{"formula": "Ge2Se3", "sg": "R-3m", "xc": "r2SCAN meta-GGA", "principal plasma energy ratio ħω_p,mid/ħω_p,max": 1, "flat-surface solar absorptance [%]": 53, "light transmittance τ_v of a layer of thickness 10 nm under daylight illumination [%]": 32, "plasmonic quality factor −ε_1/ε_2 at 633 nm": 0.00, "optical reflectivity at a wavelength of 633 nm [%]": 42, "polarization-dependent reflectance difference (633 nm) [points]": 2}
{"formula": "Cu2TiTe3", "sg": "C2/m", "case": "wavelength: 633, thickness: 10", "xc": "DFT (PBEsol)", "remark": "only rough, in a semimetal", "principal plasma energy ratio ħω_p,mid/ħω_p,max": 0.49}